Simulation summary

Q: What does r²SCAN+rVV10 give for TaCCl₄F₄ in P1, triclinic?
A: The magnetic moment is 0.00 μB per formula unit.

Task: estimate the r²SCAN result for the Fe-Co-Zn compound FeCo₂Zn in P4/mmm, tetragonal.
Answer: net moment per formula unit 0.00 μB

Task: estimate the r²SCAN+rVV10 result for NaOH in P2₁/m, monoclinic.
Answer: magnetic moment 0.00 μB/formula unit

Q: What does WC give for MnTe in P63/mmc (remark: other calculations of this phase find no net moment)?
A: The net moment is 1.98 μB per formula unit.

Q: What does r²SCAN give for Li₃AlF₆ (lithium aluminum fluoride) in R3, rhombohedral?
A: The total magnetic moment per formula unit is 0.00 μB.

Q: What does r²SCAN give for the Sm-Sc-Mg compound SmScMg₂ in Fm3̄m, cubic (remark: 4f moments left out)?
A: The magnetic moment per formula unit is 0.00 μB.

Task: estimate the r²SCAN+rVV10 result for Li₂HfAs₂ (lithium hafnium arsenide) in P3̄m1, trigonal.
Answer: net moment per formula unit 0.00 μB

Q: What does r²SCAN give for Ga2SiO5 in C2/c?
A: The net magnetic moment is 0.00 μB/formula unit.

Task: estimate the r²SCAN+U result for SrV₂O₅ (strontium vanadium oxide) in C2/c, monoclinic.
Answer: net magnetic moment 0.00 μB per formula unit

Q: What does r²SCAN+U give for Zn₅FeScO₈ (zinc iron scandium oxide) in R3m, rhombohedral?
A: The magnetic moment is 0.00 μB/formula unit.

Task: estimate the HSE06 result for FeMnPtAu5 in Pmm2 (remark: another spin order may be lower).
Answer: net moment per formula unit 8.20 μB

Task: estimate the BLYP result for eta-Fe₂C.
Answer: magnetic moment 3.00 μB per formula unit

Q: What does r²SCAN give for TlRuCrO₆ (thallium ruthenium chromium oxide) in P312, trigonal (remark: doubtful: the cells may be in different spin or electronic states, so their differences needn't come from the stated change; other calculations of this phase find no net moment)?
A: The net moment is 4.90 μB/formula unit.

Task: estimate the PBE+D3(BJ) result for Mo₂V₂S₅Se₃ in P3m1, trigonal (remark: another spin order may be lower).
Answer: magnetic moment 1.64 μB per formula unit

Task: estimate the PBEsol result for Cr2MoZn12 in I4/m (remark: another spin order may be lower).
Answer: total spin moment per formula unit 7.35 μB

Q: What does r²SCAN give for Ag₂RuBr₆ (silver ruthenium bromide) in R3̄, rhombohedral?
A: The net moment per formula unit is 2.00 μB.

Q: What does B3LYP give for Ca₃Fe₂Si₃O₁₂ garnet (remark: in its own antiferromagnetic order)?
A: The net magnetic moment per formula unit is 0.00 μB.

Task: estimate the r²SCAN result for SmSeF in R-3m (remark: another spin order may be lower).
Answer: net moment 5.00 μB per formula unit

Task: estimate the r²SCAN result for the Pd-Au compound Pd₅Au₇ in P2/m, monoclinic.
Answer: magnetic moment per formula unit 0.00 μB

Task: estimate the r²SCAN result for the Ti-Ta-Al compound TiTaAl₆ in P4/mmm, tetragonal.
Answer: total spin moment 0.00 μB per formula unit

Q: What does r²SCAN give for the Fe-Co-Ir-In compound Fe₃Co₂Ir₂In in Pmmm, orthorhombic (remark: another spin order may be lower)?
A: The total spin moment is 14.22 μB/formula unit.

Q: What does HSE12s give for the Zr-V-Al compound Zr₂VAl₃ in R3̄m, rhombohedral (remark: other calculations of this phase find no net moment)?
A: The magnetic moment per formula unit is 1.87 μB.

Q: What does PBE give for Tl₄ZrS₄ (thallium zirconium sulfide) in Cc, monoclinic?
A: The magnetic moment is 0.00 μB/formula unit.

Q: What does r²SCAN give for Ba₃RuO₇ (barium ruthenium oxide) in P4/mbm, tetragonal?
A: The total magnetic moment per formula unit is 0.00 μB.

Q: What does r²SCAN give for ErAlO₃ (erbium aluminum oxide) in Pnma, orthorhombic (remark: 4f moments left out)?
A: The magnetic moment is 0.00 μB/formula unit.

Task: estimate the HSE06 result for Ni₂GaO₂(BO₃) in Pbam, orthorhombic.
Answer: net moment 0.00 μB/formula unit

Task: estimate the r²SCAN result for Sc₈N₅ (scandium nitride) in R3̄m, rhombohedral.
Answer: total magnetic moment per formula unit 0.00 μB

Q: What does PBE+U give for the Eu-Tl-Al compound EuTl₁₆Al₁₂ in I4̄3m, cubic (remark: another spin order may be lower)?
A: The total magnetic moment per formula unit is 7.42 μB.

Q: What does PBEsol give for the Fe-Co-Ni compound FeCo₄Ni₃ in Pmm2, orthorhombic (remark: another spin order may be lower)?
A: The total spin moment per formula unit is 10.83 μB.

Task: estimate the r²SCAN result for LiBaB₈ (lithium barium boride) in P4mm, tetragonal.
Answer: total spin moment 0.00 μB per formula unit

Q: What does r²SCAN give for Rh3Zn2Si in Cmmm?
A: The total magnetic moment is 0.00 μB per formula unit.

Q: What does r²SCAN give for LiRuO₂ (lithium ruthenium oxide) in Pnnm, orthorhombic?
A: The total magnetic moment per formula unit is 0.17 μB.